DFT-PBE run on Sc2O3 in R-3c, rhombohedral finished: unit-cell volume (hexagonal axes, Z = 6) = 358.8 Å³
HISS+SOC run on LaIrGe in P-6m2, hexagonal finished: unit-cell volume (Z = 1) = 67.24 Å³
revPBE run on AuI in P42/ncm (remark: it relaxed far from the starting structure) finished: unit-cell volume (8 atoms) = 508.6 Å³
DFT-r2SCAN run on Mg6PtAg5 in Cmmm, orthorhombic finished: unit-cell volume (24 atoms) = 421.4 Å³